First-principles data

Crystal, Symmetry, Case, Theory, Remark, Result
PbBiInCl6, P-31c, -, r²SCAN+rVV10, -, principal EFG component Vzz at the In site 0.90 ×10²¹ V/m²; asymmetry parameter η of the In EFG tensor 0.00; In NQCC (absolute value) 16.9 MHz; highest In NQR frequency 2.81 MHz; principal EFG component Vzz at the Cl site -7.90 ×10²¹ V/m²; asymmetry parameter η of the Cl EFG tensor 0.89
WC-type zirconium monotelluride, -, negative charge carriers (e⁻), r²SCAN with spin–orbit coupling, "The undoped crystal's own electrons and holes change the coefficient by 10 μV/K or more up to 10²⁰ per cm³ at 300 K, up to 10²¹ at 600 K and up to 10²¹ at 900 K, and the second set's often at heavier doping and lower temperature too. Those values, of which some even have their sign reversed, hang on the overlap, and on giving electrons and holes the same relaxation time. r2SCAN can close a real gap. HSE06 gives these bands no gap", absolute Seebeck coefficient S(T = 300 K) at doping level N = 1e+18 cm⁻³ 38 μV K⁻¹; absolute Seebeck coefficient S(T = 300 K) at doping level N = 1e+19 cm⁻³ 38 μV K⁻¹; absolute Seebeck coefficient S(T = 300 K) at doping level N = 1e+20 cm⁻³ 30 μV K⁻¹; absolute Seebeck coefficient S(T = 300 K) at doping level N = 1e+21 cm⁻³ -67 μV K⁻¹
Sr6Sn2Si, P-62m, -, DFT (r2SCAN), -, fraction of incident sunlight absorbed by an opaque specimen 55 %; luminous transmittance of a 10 nm thick film 27 %; energy width ΔE of the hyperbolic window 0.00 eV; interband ε2 averaged over 800–2500 nm 5.8
TiSi, Cmmm, "(100) surface, 5.4 Å film", DFT (r2SCAN), -, average DOS within approximately ±0.2 eV of the Fermi level 0.762 states/eV per atom